K-Au-Bi compound K3Au3Bi2 (R-3m, No. 166) / r²SCAN+rVV10 / net moment: 0.00 μB per atom
yttrium silver telluride YAgTe2 (R-3m, No. 166) / r²SCAN+rVV10 / net moment: 0.00 μB per atom
nickel cobalt fluoride NiCoF6 (P2/c, No. 13) / r²SCAN+U / net moment: 0.00 μB per atom
KGaCr2O8 (C2/m) / DFT (r2SCAN) / net moment: 0.00 μB per atom
LuHS (P63/mmc) / r²SCAN+D4 / net moment: 0.00 μB per atom
Ba2CdO3 (Immm) / DFT (r2SCAN) / net moment: 0.00 μB per atom
cadmium hafnium fluoride CdHfF6 (Fm-3m, No. 225) / r²SCAN+U / net moment: 0.00 μB per atom
ScBiPo3 (C2/m, No. 12) / r²SCAN+rVV10 / net moment: 0.00 μB per atom
Fe2(AsO4)(PO4) (C2, No. 5) / r²SCAN+U / net moment: 0.00 μB per atom
Cd3AsAt3 (Pmm2, No. 25) / r²SCAN+rVV10 / net moment: 0.00 μB per atom
KSi2BO6 (I41/a) / r²SCAN+rVV10 / net moment: 0.00 μB per atom
chromium vanadium selenide CrV3Se4 (P2/m, No. 10) / DFT (r2SCAN) / net moment: 0.12 μB per atom
K-Pd-Sn compound K2Pd2Sn (Immm, No. 71) / DFT (r2SCAN) / net moment: 0.00 μB per atom
thallium barium telluride Tl2BaTe2 (R-3m, No. 166) / optB88-vdW / net moment: 0.00 μB per atom
BaRuO2N (Imma, No. 74) / DFT (r2SCAN) / net moment: 0.00 μB per atom
CdCl2-type CdBr2 / r²SCAN+D4 / net moment: 0.00 μB per atom
TaMo2C (I4/mmm) / DFT (r2SCAN) / net moment: 0.00 μB per atom
PbPdTe (P213) / r²SCAN+rVV10 / net moment: 0.00 μB per atom
Sr2MnSbO6 (C2/m, No. 12) / r²SCAN+U / net moment: 0.40 μB per atom
Fe-Co-Rh compound Fe2CoRh (Fm-3m, No. 225) / DFT-PBE / net moment: 2.17 μB per atom
Sc-Ni-In compound ScNi4In (F-43m, No. 216) / DFT (r2SCAN) / net moment: 0.00 μB per atom
Cd3O2S (Cmc21, No. 36) / hybrid DFT (HSE06) / net moment: 0.00 μB per atom
NH4VO3 (Pbcm) / r²SCAN+rVV10 / net moment: 0.00 μB per atom
EuCdSbH (P4/nmm) / DFT (r2SCAN) (remark: the magnetic order is undecided) / net moment: 1.75 μB per atom
tantalum molybdenum carbide TaMoC2 (R-3m, No. 166) / DFT (r2SCAN) / net moment: 0.00 μB per atom
Ca-Cu-Bi compound CaCuBi (P63mc, No. 186) / DFT-PBE / net moment: 0.00 μB per atom
Sc-Sn compound ScSn2 (I41/amd, No. 141) / DFT (r2SCAN) / net moment: 0.00 μB per atom
Sr-Rh-Ga compound Sr2Rh3Ga (P63/mmc, No. 194) / DFT (r2SCAN) / net moment: 0.00 μB per atom
perovskite KCuF3 (I4/mcm, No. 140) / r²SCAN+rVV10 / net moment: 0.00 μB per atom
lithium platinum oxide LiPt2O4 (C2/c, No. 15) / DFT (r2SCAN) / net moment: 0.14 μB per atom
titanium tin sulfide TiSnS2 (R-3m, No. 166) / r²SCAN+rVV10 / net moment: 0.00 μB per atom
Na4TlCl5 (I4/m) / r²SCAN+rVV10 / net moment: 0.00 μB per atom